Computed values

Crystal & Space group & Case & Theory & Remark & Result \\
\hline
SrMg3TiN4 & I41/a & antisite Sr on the Mg sublattice (SrMg), 16f site at (0.02, 0.41, 0.06) & r2SCAN with HSE06 band edges & - & charge-state transition level (+/0) referenced to the VBM 0.39 eV; charge-state transition level (+/0) under the CBM 3.20 eV; charge-state transition level (0/−) referenced to the VBM 3.43 eV; charge-state transition level (0/−) under the CBM 0.17 eV \\
CoU2F10·8H2O & P21/c & - & r2SCAN+U+rVV10 & - & nearest-neighbour O–H distance 0.97 Å; nearest-neighbour H–F distance 1.66 Å; nearest-neighbour Co–O distance 2.08 Å; nearest-neighbour U–F distance 2.20 Å \\
SrNiAs2 & Cmcm & - & r²SCAN & - & ratio of absorption cross-section to particle volume for a small sphere suspended in water at wavelengths of 400 to 700 nm 22 μm²/μm³; ratio of absorption cross-section to particle volume for a small sphere suspended in water at wavelengths of 700 to 1350 nm 7.3 μm²/μm³ \\
Ti11Rh4Pd9 & Cmmm & - & r²SCAN & - & Fermi-level DOS projected onto Ti 3d orbitals (per eV per Ti atom) 0.92; Fermi-level DOS projected onto Rh 4d orbitals (per eV per Rh atom) 0.19; Fermi-level DOS projected onto Pd 4d orbitals (per eV per Pd atom) 0.21 \\
PbCl2F & I4/mmm & - & HISS & doubtful: it includes the strain energy of another functional's geometry & formation energy referenced to the Fm-3m phases of PbF3 and PbCl3 -7.515 meV atom⁻¹ \\
ordered FeAs0.5P0.5 & Pmc21 & - & r²SCAN & - & magnetization M 0.00 μ_B/atom \\
BaCuAgBiSb & P4/nmm & - & r2SCAN+rVV10 & with spin-orbit coupling & energy relative to competing phases 53 meV atom⁻¹ \\
AgNb2F12 & P-1 & - & r2SCAN+rVV10 & - & E above hull 0.0 meV atom⁻¹; cohesive energy 4.78 eV per atom; crystallographic density Dx 4.14 g/cm^3 \\
RbPN2 & C2/c & - & r²SCAN & - & electron m* at 2° relative to the a–b plane normal 0.37 m_0; electron effective mass at 2° from the a axis 0.47 m_0; conduction-band effective mass along b 0.55 m_0 \\
UMn4P2 & P42/mnm & - & r²SCAN & - & normalized first moment of the occupied P 3p projected density of states about EF -4.74 eV \\
Sr5W2N7 & P-1 & - & r²SCAN & - & nearest-neighbour W–N distance 1.83 Å; nearest-neighbour Sr–N distance 2.55 Å \\
Si0.75Ge0.25/Si(110) heterostructure with an interfacial Ge or Si atom replaced by Se & - & 1.19 × 10¹⁴ atoms per square centimeter & r²SCAN & the alloy is an ordered stand-in & energy difference ΔE for Si-site substitution in bulk-like Si, measured from the main interface site 0.06 eV; substitutional impurity energy in the fifth atomic plane of silicon, referenced to the principal interfacial site 0.06 eV; energy change on moving the impurity from the main interface site to a substitutional site in the third atomic layer of Si 0.06 eV; energy at the substitutional site in the second Si atomic layer relative to the main interface site 0.05 eV; energy change on moving the impurity from the main interface site to a substitutional site in the first silicon atomic layer 0.06 eV; energy on the Ge site in the first atomic layer of Si0.75Ge0.25 relative to the main interface site 0.00 eV \\
PbEu(OH)2Br2 & Cm & - & r²SCAN & - & per-atom electron population of the occupied Eu(4f) states 7.0; europium 4f band centre (filled states only, valence band top at zero) -0.11 eV; per-atom electron population of the occupied O(2p) states 4.9; oxygen 2p band centre (filled states only, valence band top at zero) -6.51 eV; per-atom electron population of the occupied H(1s) states 0.3; hydrogen 1s band centre (filled states only, valence band top at zero) -8.96 eV \\
Li2PuAt6 & P-31m & - & r2SCAN+rVV10 & - & E above hull 18 meV atom⁻¹; crystallographic density Dx 7.28 g/cm^3; formation enthalpy with spin-orbit coupling -0.922 eV per atom \\
In2CuSb & Amm2 & - & HSE & - & computed band gap 0.00 eV \\
La2MnRh4As3 & P-4m2 & - & r²SCAN & - & maximum ρλ over the transport axes 76.4 ×10⁻¹⁶ Ω m² \\